NaNbTe2 (P63/mmc)
functional: r2SCAN+rVV10
unit cell volume (Z = 2): 200.9 Å³

CaTa2O6 (Imm2, orthorhombic)
functional: DFT-r2SCAN
conventional cell volume (18 atoms): 234.6 Å³
volume per atom: 13.03 Å³

UPtIn (P-62m, hexagonal)
functional: DFT-r2SCAN
cell volume V: 200.4 Å³
number of atoms in the cell: 9
volume per atom: 22.27 Å³

YInCO (R-3m, rhombohedral)
functional: MACE-MPA-0 (machine-learned potential)
cell volume V (hexagonal axes): 392.4 Å³
number of atoms in the cell: 24

BaMnO3 (Pnma, orthorhombic)
functional: DFT-HSE06
unit cell volume (Z = 4): 276.0 Å³
volume per atom: 13.80 Å³

MgLaRhSi2 (I-4m2, tetragonal)
functional: DFT-r2SCAN
unit cell volume (10 atoms): 188.5 Å³

PbSiGe2 (Pmm2, orthorhombic)
functional: DFT-HSE06
unit cell volume: 208.6 Å³
number of atoms in the cell: 8
volume per atom: 26.07 Å³

HfNbMo3 (R3m, rhombohedral)
functional: DFT-HSE06
unit cell volume (hexagonal axes, 15 atoms): 252.6 Å³

La4Pt2Au (Fdd2, orthorhombic)
functional: DFT-r2SCAN
volume of the unit cell: 1580 Å³
number of formula units Z: 8

B20 RuGe (P213, cubic)
functional: r2SCAN-L
cell volume V (8 atoms): 116.6 Å³

ScInAl2O6 (R3, rhombohedral)
functional: SevenNet-0+D3(BJ) (machine-learned potential)
unit-cell volume (hexagonal axes): 302.6 Å³
number of atoms in the cell: 30

ScNiSn (F-43m, cubic)
functional: DFT (LDA)
unit-cell volume: 218.1 Å³
number of formula units Z: 4
volume per atom: 18.17 Å³

ordered In0.2Al0.8Sb (I-4, tetragonal)
functional: MACE-MPA-0 (machine-learned potential)
cell volume V (20 atoms): 619.5 Å³

BaBi2O4 (C2/m, monoclinic)
functional: r2SCAN+rVV10
unit cell volume: 527.2 Å³
number of atoms in the cell: 28

CuInTe2 (I-42d, tetragonal)
functional: r2SCAN+rVV10
unit cell volume (16 atoms): 477.0 Å³

CaRhP (P213, cubic)
functional: DFT-r2SCAN
cell volume V (12 atoms): 234.6 Å³
volume per atom: 19.55 Å³